{"formula": "spinel MgY2S4", "sg": "Fd-3m", "case": "valence-band holes", "xc": "HSE06 with spin–orbit coupling", "Seebeck coefficient S at T = 300 K and doping concentration 1e+18 cm⁻³ [uV/K]": 581, "Seebeck coefficient S at T = 300 K and doping concentration 1e+19 cm⁻³ [uV/K]": 384, "Seebeck coefficient S at T = 300 K and doping concentration 1e+20 cm⁻³ [uV/K]": 200, "Seebeck coefficient S at T = 300 K and doping concentration 1e+21 cm⁻³ [uV/K]": 80}